crystal	symmetry	system	theory	result	lab value
AlB2-type tantalum diboride	-	-	r2SCAN	room-temperature resistivity 11.6 μΩ·cm	resistivity = 37.4 μΩ cm (hexagonal)
AcAlGe2	P-3m1, #164	-	r2SCAN	ΔHf -0.57 eV atom⁻¹	-
TaNiGa	Cmcm, #63	temperature: 1600	PET-OMat, by classical dynamics at 300 K	linear thermal expansion coefficient at room temperature from molecular dynamics with a universal interatomic potential 11.1 10⁻⁶/K	-
ordered K0.5Na0.5SbO3	I-42m, #121	-	r2SCAN+rVV10	theoretical density 5.59 g/cm^3; energy above the convex hull of competing phases 83 meV per atom; atomisation energy per atom 4.23 eV atom⁻¹	-
half-Heusler TiPtGe	F-43m, #216	at 12 GPa	PET-OMAD-S (machine-learned potential)	cell volume per atom 16.2 A^3/atom	-
NaBa4B3N6	Im-3m, #229	-	HSE06	theoretical band gap 3.21 eV	-
zeta′-Au5Sn	-	-	r2SCAN	product of resistivity and electron mean free path along the c direction 15.74 10⁻¹⁶ Ω m²	-
BaYInTe3	Imm2, #44	-	PBE	electron effective mass in the lightest direction 0.38 m0; electron effective mass in the heaviest direction 3.57 m0; conduction-band density of states effective mass 1.88 m0; CB to CB+1 separation ΔE at the CBM k-point 0.94 eV; minimum CB to CB+1 separation ΔE_min around the CBM 0.56 eV; minimum eigenvalue of the hole effective-mass tensor 0.20 m0	-